First-principles data

urea phase IV (CH₄N₂O), under 2 GPa pressure / rVV10 / hole conductivity effective mass (directional harmonic mean): 3.791 m0
CaPb₂SnTe₃S [Pm] / DFT-LDA (remark: doubtful) / hole conductivity effective mass (directional harmonic mean): 0.175 m0
Ca₄O₂TeSe [Amm2] / r2SCAN meta-GGA / hole conductivity effective mass (directional harmonic mean): 0.439 m0 / median energy of optical excitations: 6.123 eV
CdGeN₂ [I4̄2d] / DFT-LDA (remark: doubtful) / hole conductivity effective mass (directional harmonic mean): 0.307 m0
ilmenite CdSnO3 [R-3], +2.4% uniaxial strain along [1-100], other dimensions held / r2SCAN+D3(BJ)-ATM (remark: doubtful) / hole conductivity effective mass (directional harmonic mean): 3.006 m0
C₁₆H₄Cl₄N₄ [P1̄] / r2SCAN+D3(BJ) (remark: doubtful) / hole conductivity effective mass (directional harmonic mean): 1.420 m0